Simulation summary

Q: What does r2SCAN+rVV10 give for aluminium phosphate (AlPO4) [Cc]?
A: The unit cell volume (Z = 4) is 361.4 Å³ and the volume per atom is 15.06 Å³.

Task: estimate the PBE result for NbO8Rb3 [I-42m].
Answer: unit cell volume (Z = 2) 426.2 Å³

Q: What does PBEsol give for BeZnGe2P2As2 [P1]?
A: The unit cell volume is 157.1 Å³ and the number of formula units Z is 1.

Task: estimate the PBEsol result for Cl6CuK2Sb [Fm-3m].
Answer: unit cell volume (Z = 4) 1042 Å³ and volume per atom 26.05 Å³